First-principles data

tetragonal Ta3Se12I [P4/mnc, tetragonal] by PET-OMat-S (machine-learned potential) => unit cell volume 1864 Å³, number of atoms in the cell 64
rhombohedral Hf2Mo3 [R-3m, rhombohedral] by HSE03 => unit-cell volume (hexagonal axes, 15 atoms) 263.8 Å³